| Crystal | Symmetry | System | Functional | Strain perpendicular to the (001) plane [%] |
|---|---|---|---|---|
| V4CrFe | P4/mmm | -1% biaxial strain in the (001) plane | r2SCAN | 0.800 |
| tetragonal Ca₄Mg₄Si₃Ge | I4mm, no. 107 | +1% isotropic strain within the (001) plane | HSE06 | -0.660 |